First-principles data

Compound, Symmetry, System, Method, Result
PtC2N2H8Cl2, P-1, -, r2SCAN+rVV10 shifted to the HSE06 gap, n(589 nm) at 53° from the b axis 1.87; refractive index n for 589 nm light polarised at 47° to the c axis 1.89; index of refraction at 589 nm along a principal axis tilted 39° from a 1.92
rhombohedral ScGaCO, "R-3m, No. 166", -, r²SCAN, formation energy from the elements -1.60 eV per atom
hexagonal Mg3RuPd2In3, "P-62m, No. 189", -, PET-OMat-S (machine-learned potential), isotropic shear modulus μ (Hill approximation) 23.67 GPa; polycrystalline Young's modulus (Hill) 64.20 GPa; elastic modulus C11 127.3 GPa; elastic modulus C12 82.20 GPa; elastic modulus C13 61.52 GPa; elastic modulus C33 68.41 GPa
AcHIBr, R3m, -, r²SCAN, "E_g (r2SCAN, no SOC) 4.23 eV"
Mn2VSe4, C2/m, at 300 K, r²SCAN, phonon frequency below which 50% of the heat is carried 53 cm⁻¹; phonon frequency below which 90% of the heat is carried 133 cm⁻¹
orthorhombic RuCo3Cu2, "Amm2, No. 38", "neutral v(Co) (next to 4 Co, 4 Cu and 4 Ru), 36-atom cell", GAM, density of electronic states g(E) within roughly 0.4 eV on either side of the Fermi level 0.985 states/eV per atom; spin polarization P close to the Fermi level -42.20 %; net spin magnetization integrated over the cell 33.24 μ_B; highest spin moment of any atom 1.866 μ_B
Cd6Si6O17(OH)2, P-1, -, r²SCAN, formation energy from the elements -2.24 eV per atom
monoclinic Sr2Zn2Al, "C2/m, No. 12", -, r²SCAN, net magnetization 0.04 Bohr magnetons per atom